| crystal | space group | functional | remark | result |
|---|---|---|---|---|
| C2H7GdO8S | P-1, No. 2 | r2SCAN+rVV10 | - | mean Gd spin magnetic moment including the spin polarization it induces 7 Bohr magnetons |
| TaMoCo4 | F-43m | DFT-r2SCAN | - | mean Co spin magnetic moment including the spin polarization it induces 1.89 Bohr magnetons |
| Ca2CuRh3O8 | Cm, No. 8 | r2SCAN+U | - | mean Cu spin magnetic moment including the spin polarization it induces 1.2 Bohr magnetons |
| Cu2CoB2O6 | P21/c, No. 14 | r2SCAN+U | - | mean Co spin magnetic moment including the spin polarization it induces 3 Bohr magnetons |
| V2FeB2 | Immm | DFT-r2SCAN | - | mean Fe spin magnetic moment including the spin polarization it induces 1.97 Bohr magnetons |
| MgZn2MnS4 | I-42m | DFT-r2SCAN | - | mean Mn spin magnetic moment including the spin polarization it induces 5 Bohr magnetons |
| BiCrO4 | P21/c, No. 14 | r2SCAN+U+rVV10 | Some of its fitted couplings may be false, so none of these values can be relied on | mean Cr spin magnetic moment including the spin polarization it induces 1 Bohr magnetons |
| Sr4ScMoO8 | P2/m | r2SCAN+U | - | mean Mo spin magnetic moment including the spin polarization it induces 1 Bohr magnetons |
| RbV(SO4)2 | R-3, No. 148 | r2SCAN+U | - | mean V spin magnetic moment including the spin polarization it induces 2 Bohr magnetons |
| CuC10N3H9Cl2 | C2, No. 5 | r2SCAN+rVV10 | - | mean Cu spin magnetic moment including the spin polarization it induces 1 Bohr magnetons |
| SrCo3(CO3)4 | R3 | r2SCAN+U | Some of its fitted couplings may be false, so none of these values can be relied on | mean Co spin magnetic moment including the spin polarization it induces 3 Bohr magnetons |
| Ca2TaMoO6 | P21/c, No. 14 | r2SCAN+U | - | mean Mo spin magnetic moment including the spin polarization it induces 3 Bohr magnetons |
| CaLaCu2O5 | P4/mmm | DFT-r2SCAN | The state that began with all its spins parallel has lost its moments, and lies 54 meV per spin above this order in r2SCAN, which is far less than parallel spins do in the model. So its spins don't follow the model, and none of these values can be relied on | mean Cu spin magnetic moment including the spin polarization it induces 0.85 Bohr magnetons |
| C15 CaNi2 | - | DFT-r2SCAN | - | mean Ni spin magnetic moment including the spin polarization it induces 0.19 Bohr magnetons |
| V6MnRh | Amm2, No. 38 | DFT-r2SCAN | - | mean Mn spin magnetic moment including the spin polarization it induces 1.12 Bohr magnetons |
| KNaMnSi4O10 | P-1 | r2SCAN+U | - | mean Mn spin magnetic moment including the spin polarization it induces 5 Bohr magnetons |
| CaRh3Cu2 | P6/mmm, No. 191 | DFT-r2SCAN | - | mean Rh spin magnetic moment including the spin polarization it induces 0.47 Bohr magnetons |
| RaMnF4 | Cmc21, No. 36 | r2SCAN+U | - | mean Mn spin magnetic moment including the spin polarization it induces 5 Bohr magnetons |
| Fr3Mn2I8 | R-3m, No. 166 | DFT-r2SCAN | - | mean Mn spin magnetic moment including the spin polarization it induces 4.49 Bohr magnetons |
| CsMnSb | P4/nmm | DFT-r2SCAN | - | mean Mn spin magnetic moment including the spin polarization it induces 4.75 Bohr magnetons |
| Cs3LiCd2F9 | P-3m1 | DFT-r2SCAN | - | mean Cd spin magnetic moment including the spin polarization it induces 0.15 Bohr magnetons |
| SrMn(SeO4)2 | R-3, No. 148 | r2SCAN+U | - | mean Mn spin magnetic moment including the spin polarization it induces 5 Bohr magnetons |
| PtRhO4 | I41md, No. 109 | DFT-r2SCAN | - | mean Rh spin magnetic moment including the spin polarization it induces 0.81 Bohr magnetons |
| Ba3SrOs2O9 | P-3m1, No. 164 | DFT-r2SCAN | - | mean Os spin magnetic moment including the spin polarization it induces 2.49 Bohr magnetons |